First-principles data

[r2SCAN] Zn2Ti2SnO7 in Cmc21: energy above hull = 112 meV/atom, cohesive energy = 5.30 eV/atom, density = 4.63 g/cm³, formation energy with spin-orbit coupling = -2.339 eV/atom
[r²SCAN+rVV10] C6H6KLiO7 in P-1: energy above hull = 120 meV/atom, cohesive energy = 4.97 eV/atom, density = 1.99 g/cm³
[r²SCAN+rVV10] K8NbPbAs5 in C2/c: energy above hull = 0.0 meV/atom, cohesive energy = 2.79 eV/atom, density = 3.36 g/cm³, formation energy with spin-orbit coupling = -0.618 eV/atom
[r²SCAN+rVV10] orthorhombic Tl2InI3 in Immm, no. 71: energy above hull = 35 meV/atom, cohesive energy = 2.57 eV/atom, density = 6.01 g/cm³, formation energy with spin-orbit coupling = -0.561 eV/atom
[r²SCAN+rVV10] rhombohedral Ga2PaBr6 in R-3, no. 148: energy above hull = 78 meV/atom, cohesive energy = 3.56 eV/atom, density = 4.58 g/cm³, formation energy with spin-orbit coupling = -1.135 eV/atom
[r²SCAN+rVV10] monoclinic BaCaNi in C2/m, no. 12: energy above hull = 59 meV/atom, cohesive energy = 3.12 eV/atom, density = 3.81 g/cm³
[r2SCAN] orthorhombic CeY2UO8 in Pmmm, no. 47: energy above hull = 8 meV/atom, cohesive energy = 7.09 eV/atom, density = 7.44 g/cm³, formation energy with spin-orbit coupling = -3.748 eV/atom
[r²SCAN+rVV10] Cs2Ag2ZrTe4 in C222: energy above hull = 0.0 meV/atom, cohesive energy = 3.59 eV/atom, density = 5.52 g/cm³, formation energy with spin-orbit coupling = -0.931 eV/atom